Computed values

[DFT-r2SCAN] Y2RuIrGa4 (Amm2): E_hull = 54 meV per atom, cohesive energy Ec = 4.83 eV atom⁻¹, DOS at EF = 0.70 per eV per atom, unenhanced Sommerfeld coefficient γ = 13.20 mJ/(mol K²), mass per unit volume = 8.54 g/cm³, SOC-corrected formation energy = -0.706 eV atom⁻¹
[DFT-r2SCAN] VNiCuZn (No. 99): E_hull = 53 meV per atom, cohesive energy Ec = 3.79 eV atom⁻¹, DOS at EF = 0.63 per eV per atom, unenhanced Sommerfeld coefficient γ = 5.96 mJ/(mol K²), mass per unit volume = 8.18 g/cm³